- tetragonal Ni1 Pt9 Sc2 (space group No. 123): r2SCAN quadrupole coupling size (Ni) 9.28 MHz, highest NQR line (Ni) 4.67 MHz